DFT results

PET-OMat-S (machine-learned potential) run on FeW3 in Fm-3m finished: conventional cell volume = 236.9 Å³, number of formula units Z = 4
r²SCAN run on KBaMo6Te6 in P-6, hexagonal finished: unit-cell volume (14 atoms) = 375.1 Å³